First-principles data

C$_{18}$H$_4$CuF$_{10}$N$_2$O$_4$ (P-1, triclinic) was studied in r²SCAN+rVV10, where its energy of formation equals -0.6 eV per atom. Within PET-MAD-S 1.6 (machine-learned potential), BaMg$_6$Al$_2$ (P4/mmm, tetragonal) is found to have an energy of formation of -0.1 eV per atom. Within r²SCAN+rVV10, BiAuO$_2$ (P2$_1$/m, monoclinic) is found to have an energy of formation of -0.8 eV per atom. Within MS1, LaMnFeSn2 (I-4m2) (remark: not the ground state; doubtful: it includes the strain energy of another functional's geometry) is found to have an energy of formation of -0.4 eV per atom. Cs3WF8 (I-42m) was studied in r²SCAN+U, where its energy of formation equals -3.0 eV per atom. Within DFT-r2SCAN, BaCd2AgGe (I4mm) is found to have an energy of formation of -0.4 eV per atom. InPo (R3m, rhombohedral) was studied in r²SCAN+rVV10, where its energy of formation equals -0.3 eV per atom. Cd$_2$SnS$_3$ (Immm, orthorhombic) was studied in DFT-r2SCAN, where its energy of formation equals -0.6 eV per atom.